First-principles data

r²SCAN run on NaNi3CoO5 (space group P2/m) finished: total spin moment = 0.00 μB per formula unit